Calculated properties

## Ba2PN3 (Cmcm)
r2SCAN results
energy above the convex hull: 99 meV per atom
cohesive energy of the solid: 4.65 eV/atom
density: 5.57 g cm⁻³

## FrCoPO4 (Pna21)
r2SCAN+U results
energy above the convex hull: 0.0 meV per atom
density: 5.10 g cm⁻³
formation energy E_f calculated with spin–orbit coupling (SOC): -2.237 eV/atom

## C15H10O2 (P-1)
r2SCAN+rVV10 results
energy above the convex hull: 223 meV per atom
cohesive energy of the solid: 5.45 eV/atom
density: 1.47 g cm⁻³

## NaBiCrMoO8 (I-4)
r2SCAN results
energy above the convex hull: 6 meV per atom
cohesive energy of the solid: 4.86 eV/atom
density: 5.45 g cm⁻³
formation energy E_f calculated with spin–orbit coupling (SOC): -1.878 eV/atom

## C20H18CdN2O10 (P-1)
r2SCAN+rVV10 results
energy above the convex hull: 238 meV per atom
cohesive energy of the solid: 5.02 eV/atom
density: 1.88 g cm⁻³

## Na6Br5Cl (C2/m)
r2SCAN+rVV10 results
energy above the convex hull: 4 meV per atom
cohesive energy of the solid: 3.15 eV/atom
density: 3.18 g cm⁻³

## hexagonal ZnIn2S4 (P-3m1)
r2SCAN+rVV10 results
energy above the convex hull: 83 meV per atom
cohesive energy of the solid: 3.51 eV/atom
density: 4.34 g cm⁻³
measured: ZnIn2S4 ((III)a layered polytype, R3m): density 4.42 g/cm³

## C24H42As2Cl2Pt (P-1)
r2SCAN+rVV10 results
energy above the convex hull: 136 meV per atom
cohesive energy of the solid: 4.30 eV/atom
density: 1.88 g cm⁻³
formation energy E_f calculated with spin–orbit coupling (SOC): -0.106 eV/atom

## Na3Ca2MoO6 (C2/m)
r2SCAN+U results
energy above the convex hull: 2 meV per atom
density: 3.74 g cm⁻³

## Rb3Ce2US6 (C2/m)
r2SCAN+rVV10 results
energy above the convex hull: 0.0 meV per atom
cohesive energy of the solid: 4.97 eV/atom
density: 4.56 g cm⁻³
formation energy E_f calculated with spin–orbit coupling (SOC): -1.994 eV/atom

## C12H32S2Si4 (P-1)
r2SCAN+rVV10 results
energy above the convex hull: 116 meV per atom
cohesive energy of the solid: 4.03 eV/atom
density: 1.20 g cm⁻³

## Ca2HgTe4O10Cl2 (P-1)
r2SCAN results
energy above the convex hull: 26 meV per atom
cohesive energy of the solid: 3.93 eV/atom
density: 4.96 g cm⁻³
formation energy E_f calculated with spin–orbit coupling (SOC): -1.566 eV/atom